Cs3Ca2PbI9 in P-3m1 by r²SCAN+rVV10 -> band centre from the valence band top (filled shells, I 5p) -1.09 eV
Fr2RbYbCl6 in Fm-3m by r²SCAN+rVV10 -> band centre from the valence band top (filled shells, Cl 3p) -1.00 eV
HgGa4Sb4Se in R3m by r²SCAN+rVV10 -> band centre from the valence band top (filled shells, Sb 5s) -9.65 eV, electrons per atom (filled shells, Sb 5p) 3.4, band centre from the valence band top (filled shells, Sb 5p) -2.97 eV, electrons per atom (filled shells, Se 4p) 4.8, band centre from the valence band top (filled shells, Se 4p) -3.15 eV
Cu2ZrTeSeS in C2/m by DFT-r2SCAN -> band centre from the valence band top (filled shells, Te 5p) -3.66 eV, electrons per atom (filled shells, Se 4p) 4.6, band centre from the valence band top (filled shells, Se 4p) -3.55 eV, electrons per atom (filled shells, S 3p) 4.7, band centre from the valence band top (filled shells, S 3p) -4.36 eV
Ge2SeS in Pmc21 by r²SCAN+rVV10 -> band centre from the valence band top (filled shells, S 3p) -3.47 eV
CsMgPuSe3 in Cmcm by r²SCAN+rVV10 -> band centre from the valence band top (filled shells, Se 4p) -2.32 eV
CuGa3As2Se2 in P-4m2 by DFT-r2SCAN -> band centre from the valence band top (filled shells, As 4s) -11.59 eV, electrons per atom (filled shells, As 4p) 3.6, band centre from the valence band top (filled shells, As 4p) -3.68 eV, electrons per atom (filled shells, Se 4p) 4.6, band centre from the valence band top (filled shells, Se 4p) -3.82 eV
Li2CdUS4 in P2/m by DFT-r2SCAN -> band centre from the valence band top (filled shells, S 3p) -3.20 eV